{"formula": "PbGe7", "sg": "P-4m2", "xc": "r2SCAN meta-GGA", "compression modulus [GPa]": 61}
{"formula": "Cs2PbTa6Cl18", "sg": "R-3", "xc": "r2SCAN meta-GGA", "occupied Ta 5d band center relative to the valence band maximum [eV]": -3.16, "3p orbital population per Cl atom (occupied states)": 5.4, "occupied Cl 3p band center relative to the valence band maximum [eV]": -4.52}
{"formula": "MgO", "case": "H migration by the interstitial mechanism, rock-salt, charge +1", "xc": "RPA+ on r²SCAN's orbitals", "remark": "this method missed its lab check", "barrier to long-range migration in 3D [eV]": 0.43}
{"formula": "SiO2-CaO glass (molar ratio 62:38)", "xc": "r²SCAN+rVV10", "remark": "a learned potential made the glass", "material density [g/cm3]": 2.70}
{"formula": "tetragonal InIrZr2", "sg": "P4/mmm", "xc": "r2SCAN meta-GGA", "lightness in the CIE L*a*b* color space": 77, "a*": 0.00, "b* (CIELAB color)": 1, "chroma C*": 1}
{"formula": "cubic Cu4MgY", "sg": "F-43m", "xc": "r2SCAN meta-GGA", "highest phonon energy ħω_max [meV]": 32}
{"formula": "monoclinic BiPd4Mg", "sg": "C2/m", "xc": "r2SCAN meta-GGA", "calculated energy gap including spin-orbit interaction [eV]": 0.00}
{"formula": "B33 ZrNi", "sg": "Cmcm", "xc": "DFT (PBEsol)", "remark": "without LO-TO splitting", "maximum zone-center phonon frequency (no LO-TO splitting) [cm-1]": 223}
{"formula": "tetragonal Sn4SbTe3", "sg": "I4/mmm", "case": "antimony-121 Mössbauer spectra", "xc": "r²SCAN+rVV10", "Sb isomer shift relative to InSb [mm/s]": -0.93, "Sb quadrupole coupling constant [mm/s]": 3.61, "electric field gradient Vzz at Sb [×10²¹ V/m²]": -8.23, "electric field gradient asymmetry η at the antimony nucleus": 0.00}
{"formula": "monoclinic Rh2PdSe4", "sg": "C2/m", "xc": "r2SCAN meta-GGA", "PDOS(EF) of palladium 4d orbitals per eV per atom of Pd": 0.76, "PDOS(EF) of rhodium 4d orbitals per eV per atom of Rh": 0.44, "PDOS(EF) of selenium 4p orbitals per eV per atom of Se": 0.44}
{"formula": "(101) tetragonal Cu2NaO4 surface", "sg": "I41/a", "xc": "r²SCAN+U+rVV10", "specific surface energy [J/m^2]": 0.6}
{"formula": "YOF", "sg": "Pnma", "case": "F vacancy, in the growth that favours it most", "xc": "r²SCAN with HSE06 band edges", "remark": "further charges may be stable", "formation energy in the +1 charge state with the Fermi level at the valence band maximum [eV]": -3.82, "formation energy in the -1 charge state with the Fermi level at the valence band maximum [eV]": 5.82}
{"formula": "orthorhombic In4AgPtSr2", "sg": "Amm2", "xc": "r2SCAN meta-GGA", "width of the hyperbolic region [eV]": 0.00, "⟨ε2^inter⟩ (800–2500 nm)": 33}
{"formula": "cubic CaBa2AsO6", "sg": "Fm-3m", "xc": "r2SCAN meta-GGA", "PDOS(EF) of barium 5d orbitals per eV per atom of Ba": 0.059, "PDOS(EF) of calcium 3d orbitals per eV per atom of Ca": 0.020, "PDOS(EF) of arsenic 4s orbitals per eV per atom of As": 0.00, "PDOS(EF) of arsenic 4p orbitals per eV per atom of As": 0.004, "PDOS(EF) of oxygen 2p orbitals per eV per atom of O": 0.83}
{"formula": "CoAl(110)/N-terminated Ta2N(11−21) interface", "xc": "r²SCAN+rVV10", "interface separation energy [J/m^2]": 3.16, "work of adhesion (capped at twice the metal surface energy) [J/m^2]": 3.16, "wetting angle θ [°]": 79.5, "interfacial spacing d [Å]": 1.37}
{"formula": "monoclinic Ti4BN2", "sg": "C2/m", "case": "neutral Va_{N}", "xc": "r2SCAN meta-GGA", "ΔM_tot per vacancy [Bohr magnetons]": 0.00}
{"formula": "orthorhombic SO2Cl2 (sulphuryl chloride)", "sg": "Fdd2", "xc": "r²SCAN+rVV10 shifted to the HSE06 gap", "E_onset (direct absorption, α = 1/μm) [eV]": 5.61, "calculated absorption threshold measured from the band-gap energy [eV]": 0.10, "E_onset (direct absorption, α = 10/μm) [eV]": 6.06, "direct absorption coefficient at 589 nm [per μm]": 0.00, "η_max of an ideal 0.5 μm thick solar cell (direct transitions only) [%]": 0.0}
{"formula": "Ge5S2SeTe2", "sg": "R-3m", "xc": "DFT (PBEsol)", "cell volume per atom [Å³/atom]": 22}
{"formula": "Mn2Fe(CN)6", "sg": "P-31m", "xc": "r²SCAN + SOC", "magnetic anisotropy energy density [MJ/m³]": 0.10, "magnetic anisotropy ΔE [meV per magnetic atom]": 0.064}
{"formula": "tetragonal Al2Ni5Ti", "sg": "I4/mmm", "xc": "r2SCAN meta-GGA", "width of the hyperbolic region [eV]": 0.00, "⟨ε2^inter⟩ (800–2500 nm)": 39}
{"formula": "trigonal La2O3(0001) grown on hexagonal GaS(0001)", "xc": "r²SCAN+rVV10", "work of separation per unit area [J/m^2]": 0.31, "minimum distance across the interface d_min [Å]": 3.06, "interface dipole [eV]": 0.02}
{"formula": "HfNbSe4", "sg": "C2/m", "xc": "r²SCAN+rVV10", "modulus of rigidity (G) [GPa]": 28.2, "Young's modulus [GPa]": 68.3, "ν": 0.21, "D_calc [g/cm3]": 6.92, "bulk modulus B [GPa]": 33.4, "universal elastic anisotropy (AU)": 2.9}
{"formula": "monoclinic Au3Ge4", "sg": "C2/m", "xc": "r2SCAN meta-GGA", "calculated energy gap including spin-orbit interaction [eV]": 0.00}
{"formula": "rhombohedral CrGaF6", "sg": "R-3", "case": "T = 600 K", "xc": "r²SCAN+U", "phononic part of the thermal conductivity for heat flow along the crystallographic a axis [W m⁻¹ K⁻¹]": 5.4, "lattice thermal conductivity along the b axis [W m⁻¹ K⁻¹]": 5.4, "phonon thermal conductivity parallel to c [W m⁻¹ K⁻¹]": 8.1}